Computed values

r²SCAN run on CsRbNiCl5 in Imm2, no. 44 finished: unit cell volume = 499.5 Å³, number of atoms in the cell = 16
PBEsol run on Zr4NbCN4 in R3m, no. 160 finished: volume of the conventional unit cell (hexagonal axes, Z = 3) = 351.3 Å³
r²SCAN run on Y2Sc6O in I4/mmm finished: volume of the unit cell = 428.8 Å³, number of formula units Z = 2
LDA run on hafnium diselenide in P21/c, no. 14 finished: cell volume V (Z = 4) = 260.9 Å³
r²SCAN run on fct CoPt finished: cell volume = 26.70 Å³, number of formula units Z = 1
PBEsol run on MgMn2B2 in I4/mmm, no. 139 finished: conventional cell volume = 98.24 Å³, number of formula units Z = 2
r²SCAN run on Pd13Te3 in Fd-3m, no. 227 finished: unit cell volume (Z = 8) = 2092 Å³, volume per atom = 16.34 Å³
r2SCAN+rVV10 run on NiPdTe2 in P-3m1, no. 164 finished: conventional cell volume (Z = 1) = 79.04 Å³, volume per atom = 19.76 Å³